| formula | symmetry | method | result |
|---|---|---|---|
| TbCoSi2 | Cmcm, orthorhombic | r2SCAN meta-GGA | cell volume V (16 atoms) 258.2 Å³ |
| ZrTi3Si4 | Pm, monoclinic | DFT-LDA | cell volume 119.8 Å³; number of formula units Z 1 |
| YbPSe3 | R-3, rhombohedral | r2SCAN+rVV10 | cell volume (hexagonal axes) 785.1 Å³; number of atoms in the cell 30; volume per atom 26.17 Å³ |
| BaSr3V4O12 | P4/mmm | PBE+U | unit-cell volume (20 atoms) 243.4 Å³; volume per atom 12.17 Å³ |
| MgCuPdAu | Pmmm, orthorhombic | rMS-RPBEl | unit cell volume 59.65 Å³; number of atoms in the cell 4; volume per atom 14.91 Å³ |
| ilmenite-type MgTiO3 | - | SevenNet-0 (machine-learned potential) | unit cell volume (hexagonal axes, 30 atoms) 316.4 Å³; volume per atom 10.55 Å³ |
| SrMg2N2 | P-3m1, trigonal | r2SCAN meta-GGA | cell volume V 71.65 Å³; number of atoms in the cell 5 |
| ullmannite (NiSbS) | - | r2SCAN+rVV10 | unit cell volume (Z = 4) 206.3 Å³ |
| Sr2Al3GaS4Se4 | Pm, monoclinic | r2SCAN meta-GGA | volume of the unit cell (14 atoms) 356.7 Å³ |
| Co2Al2S5 | P-3m1, trigonal | r2SCAN+rVV10 | unit cell volume (Z = 1) 166.1 Å³; volume per atom 18.46 Å³ |
| HfZr3Zn4 | Im-3m, cubic | DFT-LDA | unit-cell volume 275.8 Å³; number of formula units Z 2 |
| Cs2NiP2S6 | P2_1/c, monoclinic | r2SCAN+rVV10 | unit-cell volume (Z = 2) 568.5 Å³ |
| 3R-NbS2 | R3m | rev-vdW-DF2 | conventional cell volume (hexagonal axes, 9 atoms) 172.6 Å³; volume per atom 19.18 Å³ |
| Sc2AlN3 | P-3m1, trigonal | DFT (PBE) | unit cell volume (Z = 1) 62.79 Å³; volume per atom 10.47 Å³ |
| MgCdZn2Si2O8 | Pm, monoclinic | r2SCAN meta-GGA | unit cell volume 132.7 Å³; number of formula units Z 1; volume per atom 9.481 Å³ |
| Hf2TiN | Immm, orthorhombic | r2SCAN meta-GGA | cell volume V (8 atoms) 129.3 Å³; volume per atom 16.16 Å³ |
| CaMgSiS4 | Pnma | r2SCAN meta-GGA | volume of the unit cell (28 atoms) 632.8 Å³ |
| SiO2 | Cc, monoclinic | PET-OMAD-S (machine-learned potential) | unit cell volume (Z = 8) 370.6 Å³; volume per atom 15.44 Å³ |
| Ge2CuS3 | P-3m1, trigonal | r2SCAN meta-GGA | cell volume (6 atoms) 103.3 Å³; volume per atom 17.22 Å³ |
| LaNpAu4Ge4 | Cmmm, orthorhombic | MACE-MPA-0 (machine-learned potential) | cell volume V 418.2 Å³; number of atoms in the cell 20 |
| U3Pd2PtIn3 | P-6, hexagonal | MACE-MPA-0 (machine-learned potential) | volume of the unit cell 197.5 Å³; number of formula units Z 1 |
| claudetite II (As2O3) | - | r2SCAN+rVV10 | unit-cell volume (20 atoms) 319.8 Å³ |
| NbWO4 | P2/m, monoclinic | BEEF-vdW | conventional cell volume 78.41 Å³; number of formula units Z 1; volume per atom 13.07 Å³ |
| Pd2TeSeS2 | P2_1, monoclinic | rVV10 | volume of the unit cell 272.2 Å³; number of formula units Z 2; volume per atom 22.68 Å³ |
| Cu8Hg4AuSi3Te8Se8 | C2, monoclinic | r2SCAN+rVV10 | unit cell volume 1596 Å³; number of formula units Z 2 |
| MgZn5Te6 | P3m1 | r2SCAN meta-GGA | cell volume V (12 atoms) 353.0 Å³; volume per atom 29.42 Å³ |
| LiNiGa | P-62m, hexagonal | DFT (PBE) | unit cell volume (9 atoms) 116.9 Å³ |
| GeSb2S4 | I-4m2, tetragonal | DFT-LDA | volume of the unit cell (Z = 2) 305.6 Å³ |
| Be2Cl3I | Cm, monoclinic | HSE06+D3 | volume of the conventional unit cell 336.9 Å³; number of formula units Z 2 |
| rock-salt CuI | - | r2SCAN+D4 | conventional cell volume (8 atoms) 183.3 Å³ |
| ZrNiGe | P4/nmm, tetragonal | r2SCAN meta-GGA | unit-cell volume 94.69 Å³; number of formula units Z 2 |
| FeAgSn4 | I4/mcm, tetragonal | r2SCAN meta-GGA | unit cell volume (Z = 4) 520.6 Å³ |